Calculated properties

Zr2Mo3Si4 (Pnma) / DFT-r2SCAN / energy above the convex hull: 0.0 meV atom⁻¹ / cohesive energy of the solid: 5.94 eV atom⁻¹ / DOS at EF: 0.51 per eV per atom / bare Sommerfeld coefficient: 10.89 mJ/(mol K²) / density: 6.89 g cm⁻³
Bi3CmRu4O14 (R-3m) / DFT-r2SCAN / energy above the convex hull: 8 meV atom⁻¹ / cohesive energy of the solid: 4.93 eV atom⁻¹ / DOS at EF: 0.26 per eV per atom / bare Sommerfeld coefficient: 0.73 ×10⁻⁴ k_B/K per atom / density: 9.05 g cm⁻³ / total magnetic moment: 6.63 μB per formula unit
lanthanum monogermanide (LaGe) (Cmcm) / r²SCAN, harmonic / r2SCAN vibrational entropy at 298 K: 82.4 J/(mol K) / maximum Γ-point phonon frequency ω_max (r²SCAN, no non-analytic term correction): 182 1/cm / max. imag. phonon freq. (r2SCAN, listed as negative, 0 if none): 0 1/cm / softest optical mode frequency at the Γ point (r2SCAN, negative for an unstable mode): 75 1/cm / centre of gravity of the r²SCAN vibrational density of states: 116 1/cm / r2SCAN zero-point vibrational energy: 21.5 meV atom⁻¹
Ca2RhIn3 (P63/mmc) / DFT-r2SCAN / energy above the convex hull: 39 meV atom⁻¹ / cohesive energy of the solid: 3.38 eV atom⁻¹ / DOS at EF: 0.48 per eV per atom / bare Sommerfeld coefficient: 6.84 mJ/(mol K²) / density: 6.27 g cm⁻³
Zr2Pd9Ge (P4/mmm) / DFT-r2SCAN / energy above the convex hull: 34 meV atom⁻¹ / cohesive energy of the solid: 5.03 eV atom⁻¹ / DOS at EF: 0.20 per eV per atom / bare Sommerfeld coefficient: 5.5 mJ/(mol K²) / density: 10.76 g cm⁻³
UCoGa5 (P4/mmm) / DFT-r2SCAN / isochoric molar heat capacity at 50 K: 53.9 J/(mol K) / isochoric molar heat capacity at 100 K: 116.9 J/(mol K) / isochoric molar heat capacity at 200 K: 156.1 J/(mol K) / isochoric molar heat capacity at 298 K: 165.9 J/(mol K) / isochoric molar heat capacity at 600 K: 172.2 J/(mol K) / isochoric molar heat capacity at 1000 K: 173.6 J/(mol K)
Ti4Mo2In3C3 (C2/c) / DFT-r2SCAN / energy above the convex hull: 31 meV atom⁻¹ / cohesive energy of the solid: 5.59 eV atom⁻¹ / DOS at EF: 0.40 per eV per atom / bare Sommerfeld coefficient: 11.4 mJ/(mol K²) / density: 7.19 g cm⁻³
MoCrPd6 (P4/mmm) / DFT-r2SCAN / energy above the convex hull: 21 meV atom⁻¹ / cohesive energy of the solid: 4.32 eV atom⁻¹ / DOS at EF: 0.41 per eV per atom / bare Sommerfeld coefficient: 7.68 mJ/(mol K²) / density: 10.99 g cm⁻³
ScPt2Si2 (P4/nmm) / DFT-r2SCAN / energy above the convex hull: 30 meV atom⁻¹ / cohesive energy of the solid: 5.97 eV atom⁻¹ / DOS at EF: 0.51 per eV per atom / bare Sommerfeld coefficient: 6.05 mJ/(mol K²) / density: 10.11 g cm⁻³ / formation energy with SOC: -1.014 eV atom⁻¹
SnSi7 (R3) / PET-OMAD-S (machine-learned potential) / frequency of the lowest Γ-point optical mode (negative values denote imaginary frequencies): 66.49 1/cm / average linear thermal expansion coefficient at 300 K: 4.366 ×10⁻⁶ K⁻¹ / mean Gruneisen parameter ⟨γ⟩ (300 K): 0.501 / isobaric heat capacity at 300 K: 170.64 J/(mol K) / standard entropy at 298.15 K: 203.92 J/(mol K)
V5Al (Cmmm) / PBEsol+DMFT / Sommerfeld constant: 19.782 mJ/(mol K²)
MgCuIn2 (Cmcm) / DFT-r2SCAN / energy above the convex hull: 20 meV atom⁻¹ / cohesive energy of the solid: 2.70 eV atom⁻¹ / DOS at EF: 0.24 per eV per atom / bare Sommerfeld coefficient: 2.28 mJ/(mol K²) / density: 6.56 g cm⁻³
Fe2PaO4 (C2/m) / r²SCAN+U / energy above the convex hull: 178 meV atom⁻¹ / DOS at EF: 0.04 per eV per atom / bare Sommerfeld coefficient: 0.70 mJ/(mol K²) / density: 6.90 g cm⁻³ / formation energy with SOC: -2.432 eV atom⁻¹
a-IWO (In:W = 92:8) / r²SCAN+rVV10 (remark: a learned potential made the glass) / phonon entropy at 300 K: 2.68 k_B per atom / phonon zero-point energy: 61.5 meV atom⁻¹
Y11Ni4Zn9 (Cmmm) / DFT-r2SCAN / energy above the convex hull: 15 meV atom⁻¹ / cohesive energy of the solid: 3.60 eV atom⁻¹ / DOS at EF: 0.69 per eV per atom / bare Sommerfeld coefficient: 39.4 mJ/(mol K²) / density: 5.96 g cm⁻³
YPd12Sn3 (P4/mmm) / DFT-r2SCAN / energy above the convex hull: 2 meV atom⁻¹ / cohesive energy of the solid: 4.54 eV atom⁻¹ / DOS at EF: 0.13 per eV per atom / bare Sommerfeld coefficient: 5.0 mJ/(mol K²) / density: 10.96 g cm⁻³ / formation energy with SOC: -0.588 eV atom⁻¹
MoTiSe2Te2 (P2/m) / PBEsol+DMFT / Sommerfeld constant: 12.768 mJ/(mol K²)
Zr2Ti4In3 (C2/m) / DFT-r2SCAN / energy above the convex hull: 82 meV atom⁻¹ / cohesive energy of the solid: 4.35 eV atom⁻¹ / DOS at EF: 0.59 per eV per atom / bare Sommerfeld coefficient: 12.51 mJ/(mol K²) / density: 6.58 g cm⁻³
Be2MnI8 (C2/m) / r²SCAN+U+rVV10 / energy above the convex hull: 111 meV atom⁻¹ / DOS at EF: 0.43 per eV per atom / bare Sommerfeld coefficient: 11.1 mJ/(mol K²) / density: 4.79 g cm⁻³ / formation energy with SOC: -0.475 eV atom⁻¹
YGeSi (Cmcm), element: Ge / r²SCAN, harmonic, at constant volume / Cv (r2SCAN, harmonic, T = 298 K): 69.3 J/(mol K)
amorphous Si50Ba33Ti17 oxide / r²SCAN+rVV10 (remark: a learned potential made the glass) / phonon entropy at 300 K: 2.37 k_B per atom / phonon zero-point energy: 82.5 meV atom⁻¹
Sc2Ru3Al (Cmmm) / PBEsol+DMFT / Sommerfeld constant: 13.098 mJ/(mol K²)
Nb3Co4Ag (C2/m) / PBEsol+DMFT / Sommerfeld constant: 40.568 mJ/(mol K²)
Ba2AlSn2 (Ibam) / DFT-r2SCAN / energy above the convex hull: 65 meV atom⁻¹ / cohesive energy of the solid: 3.46 eV atom⁻¹ / DOS at EF: 0.51 per eV per atom / bare Sommerfeld coefficient: 6.05 mJ/(mol K²) / density: 4.78 g cm⁻³ / formation energy with SOC: -0.624 eV atom⁻¹
CrCo7 (Fm-3m) / DFT-r2SCAN / energy above the convex hull: 128 meV atom⁻¹ / cohesive energy of the solid: 4.44 eV atom⁻¹ / DOS at EF: 0.94 per eV per atom / bare Sommerfeld coefficient: 17.76 mJ/(mol K²) / density: 8.70 g cm⁻³
SrNiLiGa (R3m) / PBEsol+DMFT / Sommerfeld constant: 7.000 mJ/(mol K²)
CuMnTeO6 (P42nm) / r²SCAN+U / energy above the convex hull: 0.0 meV atom⁻¹ / DOS at EF: 0.16 per eV per atom / bare Sommerfeld coefficient: 3.33 mJ/(mol K²) / density: 6.07 g cm⁻³ / formation energy with SOC: -1.292 eV atom⁻¹
vanadium diphosphide (VP2) (C2/m), ε_[001] = +1.6%, uniaxial / PBEsol+DMFT / Sommerfeld constant: 1.149 mJ/(mol K²)
Zr3Co3ZnHg2 (Amm2) / PBEsol+DMFT / Sommerfeld constant: 23.958 mJ/(mol K²)
ZrCoIn (Pmma) / DFT-r2SCAN / energy above the convex hull: 50 meV atom⁻¹ / cohesive energy of the solid: 4.59 eV atom⁻¹ / DOS at EF: 0.53 per eV per atom / bare Sommerfeld coefficient: 3.75 mJ/(mol K²) / density: 8.20 g cm⁻³
MgLaNi2As2 (P-3m1), (10-10) surface, 10.7 Å film / PBEsol+DMFT / Sommerfeld constant: 8.886 mJ/(mol K²)
Ni6Sb2P (P-62m) / DFT-r2SCAN / energy above the convex hull: 111 meV atom⁻¹ / cohesive energy of the solid: 4.24 eV atom⁻¹ / DOS at EF: 0.67 per eV per atom / bare Sommerfeld coefficient: 14.22 mJ/(mol K²) / density: 8.62 g cm⁻³ / formation energy with SOC: -0.195 eV atom⁻¹